First-principles data

HSE06 run on hafnium(IV) sulfide (#60) finished: unit cell volume = 261.2 Å³, number of formula units Z = 4
MACE-MPA-0 (machine-learned potential) run on RuCoSi₄ (#166) (remark: doubtful: it relaxed to a cell whose proportions differ from the given one's by over 8%) finished: unit cell volume (hexagonal axes) = 252.8 Å³, number of atoms in the cell = 18
rev-vdW-DF2 run on PtSnWSe6 (P3m1) finished: unit cell volume = 205.8 Å³, number of formula units Z = 1
PBE run on rutile-type calcium dichloride finished: unit cell volume = 174.9 Å³, number of atoms in the cell = 6
GAM run on Ba₂GdSbO₆ (#225) finished: unit cell volume (40 atoms) = 634.8 Å³
rev-vdW-DF2 run on ScTaSb₂Cl₂ (#10) finished: unit cell volume = 146.1 Å³, number of atoms in the cell = 6, volume per atom = 24.34 Å³
r2SCAN+SOC run on ordered In₀.₇₅Al₀.₂₅P (#160) finished: unit cell volume (hexagonal axes) = 584.7 Å³, number of atoms in the cell = 24, volume per atom = 24.36 Å³
LAK run on D022 niobium trialuminide (#139) finished: unit cell volume = 128.5 Å³, number of formula units Z = 2
r2SCAN run on Mg₂Sn₃ (#166) finished: unit cell volume (hexagonal axes, Z = 3) = 370.8 Å³
PET-OMat-S+D3(BJ) (machine-learned potential) run on barium tellurite (#11) finished: unit cell volume (Z = 2) = 188.6 Å³
r2SCAN run on BeSnAsP (#9) finished: unit cell volume (Z = 4) = 336.3 Å³
MACE-MPA-0 (machine-learned potential) run on wurtzite indium monophosphide (#186) finished: unit cell volume = 106.7 Å³, number of formula units Z = 2
optB86b-vdW run on Nb₂Ta₂GeSi (#99) finished: unit cell volume (6 atoms) = 102.0 Å³
r2SCAN+D4 run on CsRbAg₂S₂ (#99) finished: unit cell volume = 159.2 Å³, number of formula units Z = 1
SevenNet-0 (machine-learned potential) run on Ta₂Nb₂ZrMoN₆ (#174) finished: unit cell volume = 143.6 Å³, number of formula units Z = 1
GFN1-xTB (tight binding) run on RuNi₃Si₄ (#6) (remark: doubtful: it relaxed to a cell whose proportions differ from the given one's by over 8%) finished: unit cell volume (8 atoms) = 113.1 Å³
vdW-DF2 run on SnGeS3 (P21/c) finished: unit cell volume = 569.2 Å³, number of formula units Z = 4
r2SCAN+rVV10 run on ZrNbSnS₆ (#156) finished: unit cell volume (Z = 1) = 195.5 Å³
RPBE run on α-PdSn₂ finished: unit cell volume (Z = 16) = 1110 Å³, volume per atom = 23.12 Å³
HSE06 run on Cd3Mg3S2Se4 (P-3m1) finished: unit cell volume (12 atoms) = 249.6 Å³, volume per atom = 20.80 Å³
r2SCAN run on Ga4Al2N3As3 (P-4m2) finished: unit cell volume = 193.9 Å³, number of formula units Z = 1
r2SCAN run on NbPtCu4 (F-43m) finished: unit cell volume = 308.4 Å³, number of atoms in the cell = 24
r2SCAN run on CuIn₃As₂Se₂ (#115) finished: unit cell volume = 212.0 Å³, number of formula units Z = 1, volume per atom = 26.50 Å³
PBEsol run on Cs2Au2Br3Cl3 (Fmm2) finished: unit cell volume (40 atoms) = 1248 Å³
PBE run on GeSb₂S₄ (#119) finished: unit cell volume (14 atoms) = 328.5 Å³, volume per atom = 23.46 Å³
EAM (force field) run on Cu2Ag (P-3m1) finished: unit cell volume (Z = 2) = 84.19 Å³, volume per atom = 14.03 Å³
PBE run on MgCoGa₂ (#62) finished: unit cell volume = 249.8 Å³, number of atoms in the cell = 16
PBE+U run on Ag2FeSi2O6 (Fdd2) finished: unit cell volume (Z = 8) = 1256 Å³
PET-MAD-S 1.6 (machine-learned potential) run on Hf₃WO₈ (#65) finished: unit cell volume = 294.3 Å³, number of atoms in the cell = 24, volume per atom = 12.26 Å³
rigid-ion Morse (force field) run on Ba₂CaSiO₅ (#111) finished: unit cell volume (Z = 1) = 155.4 Å³
PBEsol+D3 run on ZnIn₃AsS₄ (#1) finished: unit cell volume = 215.6 Å³, number of formula units Z = 1
PET-OMAD-S (machine-learned potential) run on ordered In₀.₇₅Ga₀.₂₅As (#8) finished: unit cell volume (16 atoms) = 429.2 Å³